Simulation summary

Calculations on AlO₂H(100) with a MgF₂(101) overlayer with r2SCAN+rVV10 yield a work of separation (WoS) of 1.78 J/m², a d_min (film–substrate) of 1.99 angstrom and an interfacial dipole of 0.0429 eV.

With r2SCAN+rVV10, we obtain for CdBr₂(0001) [4H polytype] with a Cu₂ZnGeSe₄(101) overlayer a work of separation (WoS) of 0.18 J/m², a d_min (film–substrate) of 3.49 angstrom and an interfacial dipole of 0.00 eV.

Calculations on Fm-3m MgS(100) on P63/mmc MoTe2(0001) with r2SCAN+rVV10 yield a work of separation (WoS) of 0.302 J/m², a d_min (film–substrate) of 3.54 angstrom and an interfacial dipole of 0.0465 eV.

Calculations on C2221 Y3TaO7(100) on I-42d CuGaS2(110) with r2SCAN+rVV10 yield a work of separation (WoS) of 0.881 J/m², a d_min (film–substrate) of 1.84 angstrom and an interfacial dipole of -2.05 eV.

Calculations on GeSb₂Te₄(0001) with a ScAl₃(111) overlayer with r2SCAN+rVV10 (remark: this method failed a lab check: work of separation) yield a work of separation (WoS) of 0.69 J/m².

Calculations on AlP(110) with an InAs(110) overlayer with r2SCAN+rVV10 yield a work of separation (WoS) of 0.840 J/m², a d_min (film–substrate) of 2.35 angstrom and an interfacial dipole of -0.108 eV.

With r2SCAN+rVV10, we obtain for MgAl₂O₄(111) with a Ti₂AlN(0001) overlayer (remark: this method failed a lab check: work of separation) a work of separation (WoS) of 2.91 J/m².

Calculations on Cu₂HgSiTe₄(001) with a V(100) overlayer with r2SCAN+rVV10 (remark: this method failed a lab check: work of separation) yield a work of separation (WoS) of 3.01 J/m².

Calculations on Bi₂S₃(100) with a Co₂MnGe(110) overlayer with r2SCAN+rVV10 (remark: this method failed a lab check: work of separation) yield a work of separation (WoS) of 1.82 J/m².

Calculations on ErSb(100) with a Mo₃B₂(100) overlayer with r2SCAN+rVV10 yield a work of separation (WoS) of 2.73 J/m², a d_min (film–substrate) of 2.43 angstrom and a work function difference (Mo₃B₂ minus ErSb) of 0.422 eV.

Calculations on Lu(0001) with a NbAs(101) overlayer with r2SCAN+rVV10 yield a work of separation (WoS) of 3.93 J/m², a d_min (film–substrate) of 2.62 angstrom and a work function difference (NbAs minus Lu) of 1.78 eV.

Calculations on P42/mnm MgF2(101) on Fm-3m NaF(100), fit 2 with r2SCAN+rVV10 yield a work of separation (WoS) of 0.364 J/m², a d_min (film–substrate) of 2.03 angstrom and an interfacial dipole of 1.91 eV.